DFT results

Compound  Symmetry  Method  Energy of the lowest direct exciton by G0W0 and the Bethe-Salpeter equation [eV]
CsKTe₃  Cmc2₁  G0W0 with the Wannier-Mott model (from r2SCAN)  1.28